{"compound": "Ba2LaSbO6", "space_group": "R-3", "method": "DFT-PBEsol", "unit cell volume (hexagonal axes) [Å³]": 476.9, "number of atoms in the cell": 30}
{"compound": "Sc6Ru5As", "space_group": "Immm", "method": "DFT-r2SCAN", "unit cell volume (24 atoms) [Å³]": 399.1}